formula & space group & case & functional & remark & result \\
\hline
Mg3Pd4Pb & Im-3m & - & r2SCAN, for the best-conducting or the mean polarisation & - & lowest plasmon energy for the most conductive or the average polarisation 11.92 eV \\
Zr2Se3 & C2/m & - & r2SCAN, for the best-conducting or the mean polarisation & - & lowest plasmon energy for the most conductive or the average polarisation 19.43 eV \\
Sr4In3Ge4 & C2/m & - & r2SCAN, for the best-conducting or the mean polarisation & above a zero of ε1 at 0.64 eV that is too damped to count & lowest plasmon energy for the most conductive or the average polarisation 12.07 eV \\
KBa2Bi3O9 & P-3m1 & - & r2SCAN, for the best-conducting or the mean polarisation & - & lowest plasmon energy for the most conductive or the average polarisation 1.80 eV \\
ZrNi2P2 & I4/mmm & - & r2SCAN, for the best-conducting or the mean polarisation & above a zero of ε1 at 1.59 eV that is too damped to count & lowest plasmon energy for the most conductive or the average polarisation 21.02 eV \\
Mg5B & P6/mmm & wavelength: 250, thickness: 10 & PBE, for the best-conducting or the mean polarisation & - & lowest plasmon energy for the most conductive or the average polarisation 11.16 eV \\
YScCo4Si4 & P4/mmm & - & r2SCAN, for the best-conducting or the mean polarisation & above a zero of ε1 at 1.95 eV that is too damped to count & lowest plasmon energy for the most conductive or the average polarisation 18.87 eV \\
KMo3S3 & P63/m & wavelength: 633, thickness: 10 & r2SCAN+rVV10, for the best-conducting or the mean polarisation & - & lowest plasmon energy for the most conductive or the average polarisation 0.85 eV; photon energy for an interband contribution of 1 to the imaginary permittivity (light polarized along the best-conducting direction or polarization-averaged) 2.04 eV \\
ScHf2Ti5N8 & I4/mmm & wavelength: 633, thickness: 10 & PBEsol, for the best-conducting or the mean polarisation & - & lowest plasmon energy for the most conductive or the average polarisation 2.53 eV \\
Ca2MgTl3 & P4/mmm & wavelength: 300, thickness: 10 & PBEsol, for the best-conducting or the mean polarisation & - & lowest plasmon energy for the most conductive or the average polarisation 10.25 eV \\
Zr3CuAl5 & P-3m1 & - & r2SCAN, for the best-conducting or the mean polarisation & above a zero of ε1 at 0.66 eV that is too damped to count & lowest plasmon energy for the most conductive or the average polarisation 16.74 eV \\
Nb2In7C & R-3m & wavelength: 1240, thickness: 10 & r2SCAN, for the best-conducting or the mean polarisation & - & lowest plasmon energy for the most conductive or the average polarisation 13.15 eV \\
PtCu4Al2 & C2/m & - & r2SCAN, for the best-conducting or the mean polarisation & - & lowest plasmon energy for the most conductive or the average polarisation 18.40 eV \\
Pt2ZnGe2 & P-3m1 & - & r2SCAN, for the best-conducting or the mean polarisation & above a zero of ε1 at 1.20 eV that is too damped to count & lowest plasmon energy for the most conductive or the average polarisation 15.02 eV \\
LuRh6SiAs3 & P-6m2 & - & r2SCAN, for the best-conducting or the mean polarisation & - & lowest plasmon energy for the most conductive or the average polarisation 23.36 eV \\
SrPt2Ge2 & P4/nmm & - & r2SCAN+rVV10, for the best-conducting or the mean polarisation & above a zero of ε1 at 3.51 eV that is too damped to count & lowest plasmon energy for the most conductive or the average polarisation 14.51 eV \\
KCu8Se8 & P-3m1 & - & r2SCAN+rVV10, for the best-conducting or the mean polarisation & - & lowest plasmon energy for the most conductive or the average polarisation 2.01 eV \\
Hf4CuSi4 & C2/m & - & r2SCAN, for the best-conducting or the mean polarisation & above a zero of ε1 at 0.54 eV that is too damped to count & lowest plasmon energy for the most conductive or the average polarisation 18.95 eV \\
SrNiSi3 & I4mm & - & r2SCAN, for the best-conducting or the mean polarisation & above a zero of ε1 at 2.03 eV that is too damped to count & lowest plasmon energy for the most conductive or the average polarisation 15.67 eV \\
zirconium diantimonide (ZrSb2) & P4/nmm & - & r2SCAN+rVV10, for the best-conducting or the mean polarisation & - & lowest plasmon energy for the most conductive or the average polarisation 16.66 eV \\
Na11Hg2Cd2 & C222 & - & r2SCAN, for the best-conducting or the mean polarisation & - & lowest plasmon energy for the most conductive or the average polarisation 6.94 eV \\
RaTaO3 & Pm-3m & - & r2SCAN, for the best-conducting or the mean polarisation & - & lowest plasmon energy for the most conductive or the average polarisation 2.21 eV \\
BaSrPt & Pnma & - & r2SCAN, for the best-conducting or the mean polarisation & - & lowest plasmon energy for the most conductive or the average polarisation 2.52 eV \\
SrPtCd2 & Cmcm & - & r2SCAN, for the best-conducting or the mean polarisation & - & lowest plasmon energy for the most conductive or the average polarisation 7.64 eV \\
Zr2Se & Pnnm & - & r2SCAN, for the best-conducting or the mean polarisation & above a zero of ε1 at 1.19 eV that is too damped to count & lowest plasmon energy for the most conductive or the average polarisation 19.38 eV \\
InWO3 & Pm-3m & wavelength: 633, thickness: 200 & PBEsol, for the best-conducting or the mean polarisation & above a zero of ε1 at 1.56 eV that is too damped to count & lowest plasmon energy for the most conductive or the average polarisation 12.18 eV \\
LiBa2CuTe4 & P-4m2 & - & r2SCAN, for the best-conducting or the mean polarisation & - & lowest plasmon energy for the most conductive or the average polarisation 1.88 eV \\
SrCd2In & I4/mcm & wavelength: 532, thickness: 10 & r2SCAN, for the best-conducting or the mean polarisation & - & lowest plasmon energy for the most conductive or the average polarisation 8.76 eV \\
LiSrBiTe & I4/mmm & - & r2SCAN+rVV10, for the best-conducting or the mean polarisation & - & lowest plasmon energy for the most conductive or the average polarisation 2.34 eV \\
LiAuIn4 & I4/mcm & - & r2SCAN, for the best-conducting or the mean polarisation & - & lowest plasmon energy for the most conductive or the average polarisation 10.81 eV \\
CaMgGa & P-62m & - & r2SCAN, for the best-conducting or the mean polarisation & - & lowest plasmon energy for the most conductive or the average polarisation 11.98 eV \\
NbSnSb & Fmmm & - & r2SCAN+rVV10, for the best-conducting or the mean polarisation & - & lowest plasmon energy for the most conductive or the average polarisation 16.82 eV \\